Y4SnSbSe2 (P2/m); r2SCAN+rVV10; bulk modulus: 69 GPa
Rb4SiCN4 (C2/m); PET-MAD-S 1.6 (machine-learned potential); bulk modulus: 24 GPa
LiPuO2(AsO4) (P-1); r2SCAN; bulk modulus: 54 GPa
LaPdGa5 (P4/mmm); PET-OMAD-S (machine-learned potential); bulk modulus: 79 GPa
Cu2Ti3O8 (C2/m); r2SCAN+U; bulk modulus: 143 GPa
V2OF5 (P1); r2SCAN+U; bulk modulus: 30 GPa
SrPtO3 (Cmcm); r2SCAN; bulk modulus: 163 GPa
barium zirconium borate (R-3c); r2SCAN; bulk modulus: 98 GPa
ScPdIn2 (I4/mmm); r2SCAN; bulk modulus: 84 GPa
Sr4Ti3NbO12 (Im-3m); r2SCAN+U; bulk modulus: 187 GPa
CrTiNbSe4 (Cm); r2SCAN; bulk modulus: 71 GPa
thallium(I) selenide (P-3m1); r2SCAN+rVV10; bulk modulus: 23 GPa
NbCu2 (Fd-3m); HSE06; bulk modulus: 160 GPa
MnFe3Co2Ni2 (C222); MEAM (force field); bulk modulus: 188 GPa
La2Sc (C2/m); r2SCAN; bulk modulus: 29 GPa
VMo3S8 (P-6m2); r2SCAN; bulk modulus: 41 GPa